Computed values

YZn$_2$Ga in P6$_3$/mmc
functional: DFT (r2SCAN)
formation energy: -0.44 eV per atom

Fe$_6$InGe in P4/mmm
functional: r2SCAN+rVV10
remark: doubtful: it includes the strain energy of another functional's geometry
formation energy: 0.02 eV per atom

TiTe in P4/nmm
functional: DFT (r2SCAN)
remark: doubtful: it includes the strain energy of another functional's geometry
formation energy: -0.77 eV per atom

Sc$_2$Ni$_2$Al in P4/mbm
functional: DFT (r2SCAN)
formation energy: -0.53 eV per atom

Y$_3$Rh$_2$PdIn$_3$ in P$\bar{6}$2m
functional: r2SCAN+rVV10
remark: doubtful: it includes the strain energy of another functional's geometry
formation energy: -0.87 eV per atom

MoMnFeAl in F$\bar{4}$3m
functional: hybrid DFT (HSE06)
remark: doubtful: it includes the strain energy of another functional's geometry
formation energy: 0.42 eV per atom

C$_{20}$H$_{18}$O$_8$ in P$\bar{1}$
functional: r2SCAN+rVV10
formation energy: -0.29 eV per atom

V5Ge3 in I4/mcm
functional: r2SCAN+rVV10
formation energy: -0.44 eV per atom
lab value: formation enthalpy -331.8 kJ/mol, or -0.4299 eV/atom (tetragonal, 298 K)

Ti$_2$NbVSi$_4$ in Pmmm
functional: TPSS
remark: doubtful: it includes the strain energy of another functional's geometry
formation energy: -0.49 eV per atom

Fr$_2$AgBiBr$_6$ in Fm$\bar{3}$m
functional: DFT (PBEsol)
formation energy: -1.24 eV per atom

La2Ru in Pnma
functional: DFT (r2SCAN)
formation energy: -0.28 eV per atom

Sr2Zn3Cd5 in P-4m2
functional: hybrid DFT (HSE06)
remark: doubtful: it includes the strain energy of another functional's geometry
formation energy: -0.20 eV per atom